DFT results

## Heusler InCu2Sc (No. 225)
r2SCAN results
magnetic moment: 0.00 μB/formula unit

## Co2Fe2N (No. 123)
WC results
total magnetic moment: 7.74 μB/formula unit

## LaSr2AsO6 (No. 225)
r2SCANh results
total magnetic moment: 0.00 μB per formula unit

## ZnIr2Mg2 (No. 127)
r2SCAN results
total spin moment: 0.54 μB/formula unit

## orthorhombic perovskite MnLaO3
optB86b-vdW results
total magnetic moment: 3.92 μB per formula unit

## LiMo2O4 (Imma)
r2SCAN+U+rVV10 results
magnetic moment per formula unit: 0.00 μB

## AgI (No. 59)
r2SCAN results
net moment per formula unit: 0.00 μB

## Ni12Fe3V (No. 123)
r2SCAN results
remark: the magnetic order is undecided
net moment: 0.00 μB per formula unit

## Co2Fe (No. 63)
PBEsol results
total magnetic moment per formula unit: 5.51 μB

## Ce3Ga3Ge2O10S3 (P-62c)
r2SCAN0 results
net moment per formula unit: 3.00 μB

## Li2CrO3 (Cc)
r2SCAN results
remark: another spin order may be lower
total magnetic moment: 2.00 μB per formula unit

## Fe4ThSb12 (No. 204)
PBEsol results
net moment per formula unit: 0.00 μB

## Re4Se5Te3 (P3m1)
PBE+D3(BJ) results
remark: doubtful
total magnetic moment: 0.39 μB per formula unit

## InNi3P5 (No. 31)
r2SCAN+rVV10 results
magnetic moment: 0.00 μB per formula unit

## FeF2·2H2O (No. 71)
r2SCAN+rVV10 results
net moment: 0.00 μB/formula unit

## NaPt3Pb2 (P63/mmc)
r2SCAN+rVV10 results
net moment: 0.00 μB per formula unit

## GaMg2CuS4 (No. 7)
r2SCAN+rVV10 results
total spin moment: 0.00 μB per formula unit

## MnInAlTe4 (I-4)
r2SCAN+rVV10 results
net moment: 0.00 μB per formula unit

## Li2Pt3Al6 (Immm)
r2SCAN results
net moment: 0.00 μB/formula unit

## MoWSe4 (No. 51)
rev-vdW-DF2 results
total spin moment per formula unit: 0.00 μB

## YCo (Pm-3m)
r2SCAN results
total spin moment: 0.00 μB/formula unit

## ZnCoSr2O2Se2 (No. 156)
PBEsol results
remark: not the ground state
magnetic moment: 2.93 μB per formula unit

## Li2KSb (No. 225)
r2SCAN+rVV10 results
total spin moment per formula unit: 0.00 μB

## TlMgKAs2 (No. 119)
HSEsol results
total spin moment per formula unit: 0.00 μB